DFT results

NaHg2O2I in P6222, no. 180 / r²SCAN / hole Fröhlich mass 1.9 m0 / Frohlich mass (electron) 0.44 m0